Q: What does RPBE give for calcium metavanadate (C2/m) (remark: it relaxed far from the starting structure)?
A: The static dielectric constant is 13.1.
When it is measured, the static permittivity is 10.2 (monoclinic, ceramic, microwave frequency, 95.5% dense).

Q: What does r2SCAN give for GeO5Sc2 (C2/c)?
A: The static dielectric constant is 17.7.

Q: What does r2SCAN give for Sr9Cu2Zn4O14 (C2/m)?
A: The static dielectric constant is 12.5.

Q: What does PBEsol give for Y2ScInN4 (Cmmm) (+1.2% biaxial strain in the (001) plane) (remark: doubtful)?
A: The static dielectric constant is 143.1.

Q: What does r2SCAN give for rubidium hydrosulfide (Cmcm)?
A: The static dielectric constant is 5.7.

Q: What does r2SCAN give for weberite-type La3NbO7 (Pnma) (biaxially strained by +2.4% in the (100) plane)?
A: The static dielectric constant is 34.1.

Task: estimate the r²SCAN+D3(BJ) result for K2Li2SeTe (P4mm).
Answer: static dielectric constant 7.7

Q: What does r²SCAN and r²SCAN+rVV10 give for C4H10CaN2O5 (P-1)?
A: The static dielectric constant is 4.9.